{"compound": "La2Sc3Si4", "space_group": "P2_1/c", "method": "r2SCAN", "volume per atom [Å³ per atom]": 22.2}